DFT results

With r2SCAN, we obtain for the (20-21) hexagonal YNi6Si4 surface (P-6m2, #187) (nonmagnetic calculation) a γ_surf of 1.7 J m⁻². With r2SCAN, we obtain for the (112) orthorhombic TaNb surface (Cmmm, #65) a γ_surf of 2.6 J m⁻². Calculations on the (0001) hexagonal ZrPdZn surface (P6_3/mmc, #194) with r2SCAN yield a γ_surf of 1.6 J m⁻². With r2SCAN, we obtain for the (010) surface of LiAsO3 (C2/c) (ending in Li over half a plane of O and Li) a γ_surf of 0.5 J m⁻². With r2SCAN, we obtain for the (011) thallium(I) nitrate-III surface a γ_surf of 0.2 J m⁻². With r2SCAN+rVV10, we obtain for the (010) orthorhombic La5Pb2Sb surface (Pbam, #55) a γ_surf of 0.9 J m⁻². Calculations on the (001) surface of MgCu6Ga6 (Immm) with r2SCAN yield a γ_surf of 1.0 J m⁻². Calculations on the (10-10) hexagonal ErCuGe surface (P6_3mc, #186) (outermost layer a half-occupied layer of Er, subsurface CuGe) with r2SCAN yield a γ_surf of 1.9 J m⁻². Calculations on the (010) orthorhombic BaMg40Zn7N32 surface (Imm2, #44) with r2SCAN yield a γ_surf of 1.1 J m⁻². Calculations on the (001) surface of orthorhombic TiB (titanium monoboride) (Pnma, #62) (outermost layer Ti, subsurface B) with r2SCAN yield a γ_surf of 3.3 J m⁻². Calculations on the (001) tetragonal Ta2Mo5 surface (I4/mmm, #139) (11.1 Å thin film) with EAM (force field) yield a γ_surf of 2.3 J m⁻². Calculations on the (01-18) rhombohedral Y2Ni2S surface (R-3m, #166) with PBEsol yield a γ_surf of 1.3 J m⁻². With r2SCAN, we obtain for the (010) orthorhombic FeCoB surface (Fmmm, #69) a γ_surf of 2.8 J m⁻². With r2SCAN, we obtain for the (130) orthorhombic Zr3AlN surface (Cmcm, #63) a γ_surf of 1.8 J m⁻². With r2SCAN, we obtain for the (101) monoclinic CuNb3O8 surface (P2_1/c, #14) a γ_surf of 0.8 J m⁻². Calculations on the (21-30) surface of ZnGa3Al2As6 (P31m) with r2SCAN yield a γ_surf of 0.7 J m⁻².